Computed values

1. La4Cd3Tl [R-3m]: r2SCAN calculated VBM–CBM gap 0.00 eV
2. RbCu2P2S6 [P-1]: r2SCAN+rVV10 energy above the convex hull 88 meV atom⁻¹, cohesion energy 3.63 eV per atom, density ρ 2.87 g/cc
3. FeCo3Ni2 [Cmmm]: AM05 net magnetic moment μ 1.46 μB/atom
4. Hf2ZrInB [P4/mmm]: r2SCAN Fermi-level DOS projected onto Hf 5d orbitals (per eV per Hf atom) 0.74, Fermi-level DOS projected onto Zr 4d orbitals (per eV per Zr atom) 0.77, Fermi-level DOS projected onto In 5s orbitals (per eV per In atom) 0.001, Fermi-level DOS projected onto In 5p orbitals (per eV per In atom) 0.015, Fermi-level DOS projected onto B 2p orbitals (per eV per B atom) 0.083